TlOs(PO4)2 (space group No. 147) was studied in DFT-r2SCAN, where its volume of the conventional unit cell (Z = 1) equals 174.2 Å³. VSi4C5 (space group R3m) was studied in MACE-MPA-0 (machine-learned potential), where its volume of the conventional unit cell (hexagonal axes) equals 323.3 Å³ and its number of atoms in the cell equals 30. the hafnium zirconium nitride Hf5Zr2N2 (space group No. 12) was studied in DFT-PBEsol, where its volume of the conventional unit cell (Z = 2) equals 317.9 Å³. Within SevenNet-0 (machine-learned potential), AuGe4P2 (space group No. 12) is found to have a volume of the conventional unit cell of 279.7 Å³ and a number of formula units Z of 2. wurtzite aluminum arsenide (space group No. 186) was studied in MACE-MPA-0 (machine-learned potential), where its volume of the conventional unit cell equals 94.04 Å³ and its number of formula units Z equals 2. Zn5S3Se2 (space group R3m) was studied in DFT-PBEsol, where its volume of the conventional unit cell (hexagonal axes, 30 atoms) equals 612.0 Å³. cadmium metaarsenate (space group No. 162) was studied in DFT (LDA), where its volume of the conventional unit cell (9 atoms) equals 97.16 Å³. the bismuth copper sulfide Bi5CuS8 (space group No. 5) was studied in r2SCAN+rVV10, where its volume of the conventional unit cell equals 677.9 Å³, its number of atoms in the cell equals 28 and its volume per atom equals 24.21 Å³.